DFT results

[r2SCAN with HSE06's shift] amorphous arsenic-selenium-sulfur (45 at.% As, 35 at.% Se and 20 at.% S) (remark: a learned potential made the glass; this method failed a lab check: Tauc gap, between like materials): calculated Tauc gap = 1.64 eV
[r2SCAN with HSE06's shift] a-HZO (Hf:Zr = 86:14) (remark: a learned potential made the glass): calculated Tauc gap = 5.323 eV, refractive index at 633 nm = 2.116
[r2SCAN with HSE06's shift] amorphous Zr65Ta29La6 oxide (remark: a learned potential made the glass): calculated Tauc gap = 4.873 eV, refractive index at 633 nm = 2.157
[r2SCAN with HSE06's shift] amorphous Zr-doped Ta₂O₅ (22 cation % Zr) (remark: a learned potential made the glass): calculated Tauc gap = 4.648 eV, refractive index at 633 nm = 2.130
[r2SCAN with HSE06's shift] amorphous silicon-antimony-tellurium (6 at.% Si, 25 at.% Sb and 69 at.% Te) (remark: a learned potential made the glass; this method failed a lab check: Tauc gap, between like materials): calculated Tauc gap = 0.774 eV
[r2SCAN with HSE06's shift] a-Hf-Al-Si-O (cation ratio Hf:Al:Si = 46:32:22) (remark: a learned potential made the glass): calculated Tauc gap = 5.81 eV, refractive index at 633 nm = 1.849
[r2SCAN with HSE06's shift] a-Hf-La-O (cation ratio Hf:La = 51:49) (remark: a learned potential made the glass): calculated Tauc gap = 5.445 eV, refractive index at 633 nm = 2.067
[r2SCAN with HSE06's shift] amorphous Al-doped HfO₂ (19 cation % Al) (remark: a learned potential made the glass): calculated Tauc gap = 5.470 eV, refractive index at 633 nm = 2.049